DFT results

trilithium niobate in P2/c, no. 13, Nb-on-Li antisite defect (Nb_Li), on the 2e position, fractional coordinates 0, 0.09, 0.25 by DD-RSH-CAM → donor level (+/0) above Ev 5.18 eV, donor ionization energy (+/0) 1.86 eV, acceptor ionization energy (0/−) 5.36 eV, acceptor level (0/−) below Ec 1.69 eV, double acceptor level (−/2−) above Ev 5.78 eV, double acceptor level (−/2−) below Ec 1.26 eV
MgHgCd2S4 in I-42m, no. 121, Al substituting for Mg (Al_Mg) by HSE06 → donor level (+/0) above Ev 2.19 eV, donor ionization energy (+/0) 0.03 eV
beta-Li3TaO4 in C2/c, Ta on Li's site, site 8f at 0.04 0.1 0.13 by r2SCAN with HSE06 band edges (remark: further charges may be stable) → transition level (3−/4−) above Ev 5.85 eV
SbSiTe3 in R-3, no. 148, F substituting for Te (F_Te) by r2SCAN+rVV10 with HSE06 band edges → donor level (+/0) above Ev 0.48 eV, donor ionization energy (+/0) 0.44 eV
Ba2LaTaO6 in P21/c, K on Ba's site by HSE06 → transition level (+/−) above Ev 0.91 eV, transition level (+/−) below Ec 4.18 eV
Ba2CaPd3O6 in Fmmm, no. 69, O self-interstitial (O_i) by r2SCAN with HSE06 band edges → double acceptor level (−/2−) above Ev 1.80 eV, double acceptor level (−/2−) below Ec 1.26 eV
TiAs2O7 in C2/c, Ti vacancy by r2SCAN with HSE06 band edges (remark: further charges may be stable) → transition level (2−/4−) above Ev 2.74 eV, transition level (2−/4−) below Ec 1.84 eV
monoclinic hafnium(IV) oxide in P21/c, no. 14, complex formed by Sr substituting for Hf and Y substituting for Hf (Sr_Hf–Y_Hf) by HSE06 (remark: the host may rearrange around Sr_Hf–Y_Hf(0); the host may rearrange around Sr_Hf–Y_Hf(-1)) → acceptor ionization energy (0/−) 0.66 eV, acceptor level (0/−) below Ec 5.03 eV
La2Ag2O2TeSe in P4mm, no. 99, F substituting for Se (F_Se) by HSE06 → donor level (+/0) above Ev 0.98 eV, donor ionization energy (+/0) 1.07 eV, acceptor ionization energy (0/−) 1.03 eV, acceptor level (0/−) below Ec 1.02 eV
γ-magnesium orthogermanate, Ge self-interstitial (Ge_i) by DD-RSH-CAM (remark: further charges may be stable) → transition level (4+/2+) above Ev 3.32 eV, transition level (4+/2+) below Ec 3.89 eV, transition level (2+/0) above Ev 5.13 eV, transition level (2+/0) below Ec 2.08 eV
double perovskite Ba2TmNbO6, W substituting for Nb (W_Nb) by HSE06 (remark: 4f levels left out) → donor level (+/0) above Ev 3.66 eV, donor ionization energy (+/0) 0.83 eV, acceptor ionization energy (0/−) 4.19 eV, acceptor level (0/−) below Ec 0.31 eV
NaErS2 in R-3m, no. 166, Er-on-Na antisite defect (Er_Na) by HSE06 (remark: further charges may be stable; 4f levels left out) → double donor level (2+/+) above Ev 3.05 eV, double donor level (2+/+) below Ec 0.20 eV, donor level (+/0) above Ev 3.20 eV, donor ionization energy (+/0) 0.05 eV